radium gold hydride RaAuH2 in No. 127; DFT-r2SCAN; net moment per formula unit: 0.00 μB
iron aluminum silicide FeAlSi2 in No. 63; DFT-r2SCAN; net moment per formula unit: 0.00 μB